Computed values

Formula & Symmetry & Method & Unit cell volume (8 atoms) [Å³] \\
\hline
AuBr$_{2}$I$_{3}$Tl$_{2}$ & P$\bar{1}$ & r2SCAN & 301.8 \\